Computed values

Within r2SCAN meta-GGA, the (111) surface of ScCoC2 (space group P4/nmm) (ending in C over ScC) is found to have an E_surf of 1.7 J m⁻².
Within r2SCAN+rVV10, the (110) surface of Y8MgCd3Se16 (space group P-4m2) (remark: may be polar) is found to have an E_surf of 0.8 J m⁻².
Within DFT (PBEsol), GeSi3C(11-20) (space group R-3m) (5.4 Å thick film) is found to have an E_surf of 1.0 J m⁻².
The (110) surface of In7AlAs8 (space group F-43m) was studied in r2SCAN+rVV10, where its E_surf equals 0.7 J m⁻².
Within PET-OMat-S (machine-learned potential), IrPtGe2(001) (space group P21/m) (6.2 Å thick film) is found to have an E_surf of 1.0 J m⁻².
Within r2SCAN meta-GGA, K4CdAsP(110) (space group P21/m) is found to have an E_surf of 0.2 J m⁻².
Nb4Sn3(101) (space group I4/mmm) (10.6 Å thick film) was studied in HSE06 hybrid DFT (remark: doubtful: it includes the strain energy of another functional's geometry), where its E_surf equals 1.9 J m⁻².
Within r2SCAN meta-GGA, Pb2ZrTiO6(11-23) (space group R3) is found to have an E_surf of 1.0 J m⁻².
Within r2SCAN+rVV10, BSe(001) (space group Cmc21) is found to have an E_surf of 0.1 J m⁻².
The (100) surface of Ag4Zn3 (space group I4/mmm) (4.6 Å film) was studied in HSE06 hybrid DFT (remark: doubtful: it includes the strain energy of another functional's geometry), where its E_surf equals 1.0 J m⁻².
Within r2SCAN meta-GGA, AlGe2As(021) (space group Pmm2) (remark: may be polar) is found to have an E_surf of 1.1 J m⁻².
Fe9Si(301) (space group I41/a) was studied in r2SCAN meta-GGA, where its E_surf equals 2.6 J m⁻².